Task: estimate the G0W0@r²SCAN, with spin-orbit coupling where it matters, averaged at 300 K, over all directions result for Ag2SiO3 (P212121).
Answer: ⟨m_e*⟩ (G₀W₀) 0.479 m₀